{"compound": "K2ZrSnTe4 (potassium zirconium tin telluride)", "space_group": "P2/c, No. 13", "method": "r2SCAN+rVV10", "net moment per formula unit [μB]": 0.00}